Calculated properties

- RuIr2Sn7 (space group Fmm2), 193Ir Mössbauer spectrum: r²SCAN mean isomer shift δ with respect to metallic iridium -0.74 mm/s
- Sc5NiIr4 (space group P4/mmm, #123), 193Ir Mössbauer spectrum: r²SCAN mean isomer shift δ with respect to metallic iridium 1.23 mm/s